Simulation summary

1. Ga2SiO5 (Pnma): DFT-HSE06 cell volume per atom 11.3 Å^3/atom
2. Pd8Cu2Bi (C2/m, no. 12): DFT-r2SCAN ω_p 3.68 eV, RMS Fermi velocity 3.65 ×10⁵ m/s, interconnect figure of merit ρλ 16.0 ×10⁻¹⁶ Ω m², plasma frequency along the direction where it is lowest 3.30 eV, largest principal plasma frequency 3.91 eV, electrical resistivity times electron mean free path (ρ·λ) for transport along the best axis 15.0 ×10⁻¹⁶ Ω m²
3. SrMo2O5(SeO3)2 (P-1, no. 2): r2SCAN+rVV10 m*_h (7° off [10−1]) 2.2 mₑ, m*_h (9° off [101]) 3.1 mₑ, hole mass 10° off the (010) normal 11 mₑ
4. Mg4NiGa (C2/c, no. 15): DFT-r2SCAN electric field gradient V_zz at Ni -4.47 ×10²¹ V/m², EFG asymmetry parameter η at the Ni site 0.15, magnitude of the Ni quadrupole coupling constant 17.5 MHz, highest Ni NQR frequency 8.79 MHz, electric field gradient V_zz at Ga 3.42 ×10²¹ V/m², EFG asymmetry parameter η at the Ga site 0.56
5. Cu3Ge (100) on a BeO (10-10) substrate: r2SCAN+rVV10 (remark: this method failed a lab check: work of separation) work of separation (WoS) 0.867 J m-2
6. SrBiMnFeO6 (R3, no. 146): r2SCAN+U mean net atomic charge of Sr from Bader analysis 1.63 e, mean net atomic charge of Bi from Bader analysis 1.95 e, mean net atomic charge of Mn from Bader analysis 1.99 e, mean net atomic charge of Fe from Bader analysis 1.94 e, mean net atomic charge of O from Bader analysis -1.25 e
7. GeW2O7 (C2): r2SCAN+U+rVV10 formation energy per atom -2.01 eV atom⁻¹
8. hexagonal gallium(II) telluride (P63/mmc, no. 194), XPS Ga 2p signal, reference: gallium, in space group 64: DFT-r2SCAN binding energy with respect to the top of the valence band 1117.31 eV, core-level binding energy shift 0.91 eV, initial-state component of the XPS chemical shift 0.25 eV, final-state contribution to the core-level shift 0.66 eV